Simulation summary

r2SCAN+U gives FeP3O9 in P-1 a mean Bader basin volume V_Bader of Fe of 7.7 Å^3, a mean Bader basin volume V_Bader of P of 2.8 Å^3 and a mean Bader basin volume V_Bader of O of 15.6 Å^3.